Compound  Symmetry  Method  Interband ε2 (0.5 eV)  Interband ε2 (0.75 eV)  Interband ε2 (1 eV)  Interband ε2 (1.25 eV)  Interband ε2 (1.5 eV)  Interband ε2 (2 eV)
NiPdIn₂  Fm3̄m  DFT-r2SCAN  1.7  1.2  0.88  2.5  5.2  13